Simulation summary

Formula & Space group & Method & Result \\
\hline
stannite CdCu$_{2}$S$_{4}$Sn & - & PET-OMAD-S (machine-learned potential) & conventional cell volume (16 atoms) 331.0 Å³ \\
LiSr8Co14RuO32 & Pm & r2SCAN+U & cell volume V 626.1 Å³; number of formula units Z 1 \\
B2 RhTi & - & rSCAN & volume of the unit cell (2 atoms) 29.57 Å³ \\
Fe$_{2}$KO$_{4}$Tl & R$\bar{3}$, #148 & r2SCAN+U & cell volume V (hexagonal axes, Z = 6) 769.0 Å³ \\
ClMoPZr & Pmm2, #25 & PBE+D3(BJ) & conventional cell volume 67.17 Å³; number of formula units Z 1; volume per atom 16.79 Å³ \\
Mo$_{3}$Nb$_{2}$Ta$_{4}$W$_{3}$ & I4/mmm, #139 & MS0 & unit-cell volume 394.5 Å³; number of atoms in the cell 24; volume per atom 16.44 Å³ \\
NaCl-type IRb & - & PET-OMAD-S (machine-learned potential) & cell volume V 388.2 Å³; number of atoms in the cell 8; volume per atom 48.52 Å³ \\
L12 Ni3Fe & Pm-3m & GGA-PBE & conventional cell volume (Z = 1) 44.48 Å³ \\
Al$_{3}$BCPt$_{3}$ & Amm2, #38 & GGA-PBE & unit-cell volume 239.0 Å³; number of formula units Z 2 \\
In2Al2PBi3 & Pmm2 & MACE-MPA-0 (machine-learned potential) & unit-cell volume 258.8 Å³; number of atoms in the cell 8 \\
La$_{2}$O$_{4}$ & Amm2, #38 & r²SCAN & volume of the conventional unit cell 185.9 Å³; number of atoms in the cell 12; volume per atom 15.49 Å³ \\
simple cubic Bi & - & r²SCAN & unit-cell volume 34.52 Å³; number of atoms in the cell 1 \\